First-principles data

Q: What does MACE-MPA-0 (machine-learned potential) give for inverse spinel Mg2TiO4 (space group Imma)?
A: The cell volume V is 309.2 Å³, the number of atoms in the cell is 28 and the volume per atom is 11.04 Å³.

Task: estimate the PET-OMat-S (machine-learned potential) result for CaO₆SeZr (space group P312).
Answer: cell volume V (Z = 1) 120.0 Å³ and volume per atom 13.33 Å³

Q: What does HSE06 give for Gd₃OZr (space group P4̄m2)?
A: The cell volume V is 119.5 Å³ and the number of atoms in the cell is 5.

Q: What does r2SCAN+rVV10 give for Ba₂Se₄Zr (space group I4/mmm)?
A: The cell volume V is 437.4 Å³ and the number of atoms in the cell is 14.

Q: What does r2SCAN give for Ag₆BiCO₁₁ (space group Cc)?
A: The cell volume V is 996.4 Å³, the number of atoms in the cell is 76 and the volume per atom is 13.11 Å³.

Q: What does EAM (force field) give for AgAl₅Ta₂ (space group P4/mmm)?
A: The cell volume V is 134.9 Å³ and the number of atoms in the cell is 8.

Q: What does r2SCAN+rVV10 give for Ca2Cu3 (space group P-3m1)?
A: The cell volume V (5 atoms) is 116.6 Å³.

Q: What does r2SCAN+rVV10 give for CsZn4Ga5Se12 (space group P1)?
A: The cell volume V is 544.5 Å³ and the number of formula units Z is 1.

Task: estimate the r2SCAN+rVV10 result for Rb3AgMg2Cl9 (space group P-3m1).
Answer: cell volume V (Z = 1) 379.1 Å³ and volume per atom 25.27 Å³

Task: estimate the r2SCAN result for Ag₂LiSn (space group P4/mmm).
Answer: cell volume V 72.84 Å³ and number of formula units Z 1

Q: What does PBE give for Cd₂MgSe₃ (space group P3m1)?
A: The cell volume V (Z = 1) is 173.1 Å³ and the volume per atom is 28.85 Å³.

Task: estimate the r2SCAN result for La₈MgO₂₆Si₆Sr (space group P3).
Answer: cell volume V 571.6 Å³ and number of formula units Z 1

Task: estimate the r2SCAN result for Al₆Mg₂Rh (space group P3̄m1).
Answer: cell volume V (9 atoms) 157.2 Å³

Task: estimate the PBEsol result for AsNb (space group I4₁md).
Answer: cell volume V (8 atoms) 137.1 Å³ and volume per atom 17.13 Å³

Q: What does PBEsol give for Mn₃TiV₆Zr₂ (space group Immm)?
A: The cell volume V is 331.1 Å³, the number of atoms in the cell is 24 and the volume per atom is 13.80 Å³.

Task: estimate the r2SCAN result for Bi₂FeGd₆ (space group P6̄2m).
Answer: cell volume V 261.7 Å³ and number of formula units Z 1

Q: What does PET-MAD-S 1.6+D3(BJ) (machine-learned potential) give for high quartz (O₂Si)?
A: The cell volume V is 122.3 Å³ and the number of formula units Z is 3.

Q: What does PBEsol give for Al₂NiRu (space group P4mm)?
A: The cell volume V is 150.5 Å³ and the number of formula units Z is 3.

Q: What does SG4 give for Cd3Ge3S2Se2Te2 (space group Cm)?
A: The cell volume V (24 atoms) is 537.2 Å³.

Q: What does PW91 give for Nb3Sn (space group Pm-3m)?
A: The cell volume V (Z = 1) is 75.91 Å³ and the volume per atom is 18.98 Å³.

Task: estimate the r2SCAN result for C₄Cs₂N₄Pt (space group I4/mcm).
Answer: cell volume V 983.4 Å³, number of formula units Z 4 and volume per atom 22.35 Å³

Q: What does PBEsol give for In2MnZr2Se6 (space group C2/m)?
A: The cell volume V (22 atoms) is 553.8 Å³ and the volume per atom is 25.17 Å³.

Q: What does SevenNet-0 (machine-learned potential) give for LiO₆Pb₂Ti (space group I4/m)?
A: The cell volume V is 241.1 Å³ and the number of formula units Z is 2.

Q: What does r2SCAN give for AmCs₂F₆Na (space group Fm3̄m)?
A: The cell volume V (40 atoms) is 772.0 Å³.

Task: estimate the rSCAN result for LaPd₂Sn (space group R3̄m).
Answer: cell volume V (hexagonal axes, Z = 3) 270.3 Å³

Q: What does rev-vdW-DF2 give for MoReSe₄ (space group P6̄m2)?
A: The cell volume V is 121.3 Å³ and the number of formula units Z is 1.

Task: estimate the r2SCAN result for CoMoN₄V (space group P4₁22).
Answer: cell volume V (28 atoms) 275.5 Å³

Task: estimate the SCAN result for ZnSO₄·7H₂O (space group P2₁2₁2₁).
Answer: cell volume V 936.4 Å³, number of formula units Z 4 and volume per atom 8.670 Å³

Task: estimate the PET-OMAD-S (machine-learned potential) result for As₆GaIn₅ (space group Pm).
Answer: cell volume V (Z = 1) 327.8 Å³

Q: What does PBEsol give for Cd₈CoTe₃₂Zn₂₃ (space group P4̄2m)?
A: The cell volume V is 1873 Å³, the number of formula units Z is 1 and the volume per atom is 29.26 Å³.

Task: estimate the PBE result for KO₃Ta (space group Pm3̄m).
Answer: cell volume V (5 atoms) 65.38 Å³

Task: estimate the r2SCAN+U result for Ni5(SeO3)4Br2 (space group P-1).
Answer: cell volume V (Z = 1) 338.3 Å³